DFT results

| crystal | symmetry | theory | inverse screening length [Å⁻¹] |
|---|---|---|---|
| V4Ca5O15 | P321 | a fit to the RPA's screening (on r²SCAN's bands) | 1.42 |
| Ti2PbGeO6 | R3 | a fit to the RPA's screening (on r²SCAN's bands) | 1.29 |
| TaO2Br | P4/mmm | a fit to the RPA's screening (on r²SCAN's bands) | 1.19 |
| Cs2Te2S | Pnma | a fit to the RPA's screening (on r²SCAN's bands) | 1.13 |